crystal  symmetry  method  remark  a-axis lattice thermal conductivity κ_lat at room temperature (r2SCAN+U, phonon BTE) [W/(m·K)]  κ_lat,b (300 K, BTE, r²SCAN+U) [W/(m·K)]  lattice thermal conductivity along the c axis at room temperature (BTE, r2SCAN+U) [W/(m·K)]  phonon thermal conductivity κph in the direction where it is highest, from the Boltzmann equation with r2SCAN+U at room temperature [W/(m·K)]  average κL at room temperature without isotope scattering (r2SCAN+U, phonon BTE) [W/(m·K)]
Li2BaMnV2O8  P-3  r²SCAN+U  without scattering by spins  3.24  3.24  2.81  3.24  3.12
YCu3Cr4O12  Im-3  r²SCAN+U  without scattering by electrons or spins  7.69  7.69  7.69  7.69  7.77
FeSbO₄  Cmmm  r²SCAN+U  without scattering by spins  27.43  18.64  42.32  42.32  29.68